At the PBEsol level, TaWC2 [Imm2] (on the lattice of TaWN2) shows an elastic-constant Debye temperature T<sub>D</sub> of 591.4 K.

According to r2SCAN, NbTa<sub>2</sub>Zn [P4/mmm] has an avg. Bader vol. (Ta) of 17.8 Å^3, an avg. Bader vol. (Nb) of 16.5 Å^3 and an avg. Bader vol. (Zn) of 15.8 Å^3.

At the r2SCAN+rVV10 level, BiCl<sub>6</sub>Na<sub>2</sub>Rb [R3] shows a valence-band separation E<sub>v1</sub> − E<sub>v2</sub> of 0.49 eV.

According to r2SCAN with HSE06 band edges, the O<sub>i</sub> defect in LiMoO<sub>4</sub>Rb [Cc] has a N<sub>unpaired</sub> (q = +1) of 1, a N<sub>unpaired</sub> (q = 0) of 0.00, a N<sub>unpaired</sub> (q = -1) of 1 and a N<sub>unpaired</sub> (q = -2) of 0.00.

At the r2SCAN with HSE06 band edges level, the N<sub>i</sub> defect in N<sub>3</sub>ScW [R3c] (in equilibrium with the phases into which the crystal would decompose) (remark: further charges may be stable) shows a formation energy at the VBM for charge state -1 of 4.73 eV and a formation energy at the VBM for charge state -3 of 10.41 eV.

According to r2SCAN, CuGa<sub>3</sub>P<sub>2</sub>Se<sub>2</sub> [P-4m2] has a pressure coefficient of the highest-frequency mode of 5.1 cm-1/GPa, a −∂ln ν/∂ln V for the topmost phonon mode of 1.07, a minimum mode Grüneisen parameter for frequencies at or above 50 cm-1 of -0.7 and an elastic bulk modulus of 78 GPa.

According to r2SCAN, Al<sub>2</sub>MnNb<sub>6</sub> [P-62m] has an average interband contribution to Im(ε) in the 800–2500 nm range of 43.

At the PBEsol level, CCo<sub>2</sub>Pb<sub>2</sub>Y<sub>2</sub> [C2/m] shows a ΔE<sub>f</sub> of -0.32 eV/atom.

At the r2SCAN level, Nb2FeNiSn2 [I-42d] shows a principal EFG component V<sub>zz</sub> at the Ni site of -0.79 ×10²¹ V/m², an electric field gradient asymmetry η at the nickel nucleus of 0.00, a modulus of the nickel nuclear quadrupole coupling e²Qq/h of 3.11 MHz, a highest ν<sub>NQR</sub>(Ni) of 1.55 MHz, a principal EFG component V<sub>zz</sub> at the Sn site of -1.82 ×10²¹ V/m² and an electric field gradient asymmetry η at the tin nucleus of 0.87.

According to r2SCAN, Co<sub>2</sub>TiZr [Fm-3m] has a ΔE<sub>f</sub> of -0.32 eV/atom.

According to HSE06, O<sub>6</sub>ScY<sub>3</sub> [R-3] (+2.25% biaxial strain in the (10-10) plane, other dimensions held) has a theoretical E<sub>g</sub> of 5.94 eV.

At the r2SCAN level, low-pressure BMg<sub>3</sub>N<sub>3</sub> shows an ε<sub>s</sub> of 8.7.

According to r2SCAN+SOC, hole transport in B<sub>10</sub>Ba<sub>2</sub>H<sub>2</sub>Na<sub>2</sub>O<sub>19</sub> [C2] (remark: The holes are so heavy that they may hop rather than move in bands, which the calculation assumes) has a maximum power factor divided by relaxation time at 300 K of 3.0 ×10¹⁰ W/(m K² s), a maximum power factor divided by relaxation time at 600 K of 2.1 ×10¹⁰ W/(m K² s) and a maximum power factor divided by relaxation time at 900 K of 1.8 ×10¹⁰ W/(m K² s).

At the r2SCAN+rVV10 level, ClCsPaTe<sub>2</sub> [P2<sub>1</sub>/m] shows a band center ε_5s − E<sub>VBM</sub> of occupied Te states of -10.73 eV, a number of electrons in occupied 5p states per Te atom of 4.5, a band center ε_5p − E<sub>VBM</sub> of occupied Te states of -2.23 eV, a number of electrons in occupied 3p states per Cl atom of 5.4 and a band center ε_3p − E<sub>VBM</sub> of occupied Cl states of -4.35 eV.

At the r2SCAN level, Al<sub>3</sub>LaNi<sub>2</sub> [Cmcm] shows an interband imaginary permittivity ε″ at 3 eV of 12 and an interband imaginary permittivity ε″ at 5 eV of 9.8.

According to r2SCAN+U, CuO<sub>14</sub>S<sub>2</sub>Sm<sub>2</sub>Te<sub>2</sub> [P-1] has a size of the spin moment μ<sub>S</sub> per copper atom with spin-orbit interaction, neglecting 4f moments of 0.75 μ_B.